Calculated properties

Compound; Symmetry; System; Theory; Remark; Result
LiTlUSe3; Cmcm, orthorhombic; -; r2SCAN+rVV10; -; "energy above the convex hull 16 meV per atom; energy of cohesion 4.26 eV per atom; calculated density 7.12 g/cm^3; formation energy with SOC -1.223 eV per atom"
Na5Zr2F13; C2/m, monoclinic; -; r2SCAN+SOC; -; "valence-band spin splitting 0.00 meV; α (VB spin splitting) 0.00 eV Å; spin splitting of the conduction band 0.00 meV; CB spin-splitting coefficient α 0.00 eV Å"
MoMn2Al; Fm-3m, cubic; biaxially strained by -4.5% in the (001) plane, cell otherwise fixed; PBEsol; -; computed band gap E_g 0.00 eV
HfTiNbSn; P4mm, tetragonal; -; MACE-MPA-0 (machine-learned potential); -; K_0 124 GPa
NbMo3S8; R3m, rhombohedral; -; rVV10; -; computed band gap E_g 0.00 eV
SrCa3Ti3VN8; Pmm2, orthorhombic; double counting: fixed, bands: pbesol, kelvin: 600; PBEsol+DMFT at 600 K with a fixed double counting, paramagnetic; -; "band gap of the paramagnetic state from DMFT 0.0 eV; correlation-induced mass enhancement calculated with DMFT 1.95; γ_DMFT per f.u. 12.5 mJ/(mol K²); max. long-lived local moment m_z (DMFT, PM phase) 0.61 μB; largest instantaneous local magnetic moment along one axis from DMFT 1.68 μB"
AlB2-type tantalum diboride; -; Au in dilute solid solution; r²SCAN; it replaces B; "heat of solution ΔH_sol at the solubility limit 3.77 eV; volume change ΔV 17.6 Å³ per solute atom; strongest solute–vacancy binding energy among neighboring sites 0.53 eV"
MgYZn2Pb; I-4m2, tetragonal; -; r2SCAN-L; -; computed band gap E_g 0.00 eV
Pd9In2Sn; P4/mmm, tetragonal; -; r²SCAN; -; "imaginary part of the dielectric constant due to interband transitions at 0.5 eV 43; imaginary part of the dielectric constant due to interband transitions at 0.75 eV 23; imaginary part of the dielectric constant due to interband transitions at 1 eV 25; imaginary part of the dielectric constant due to interband transitions at 1.25 eV 30; imaginary part of the dielectric constant due to interband transitions at 1.5 eV 42; imaginary part of the dielectric constant due to interband transitions at 2 eV 28"
LiAgAl; P3m1; -; r²SCAN; -; "λ_dip (reflectance) 720 nm; reflectance at the dip 49 %"
Ti2MoAu; P4/mmm; (110) surface, 4.5 Å film; mBEEF; -; DOS near E_F (about ±0.2 eV) 0.846 states/eV per atom
In0.1875Ga0.8125As0.1875P0.8125/Al0.875Ga0.125As0.8125P0.1875 on GaAs(001); -; -; HSE06+SOC; -; "conduction-band edge of the second layer above that of the first layer -0.180 eV; valence-band edge of the first layer above that of the second layer 0.263 eV; computed band gap E_g of the first layer 1.87 eV; computed band gap E_g of the second layer 1.95 eV"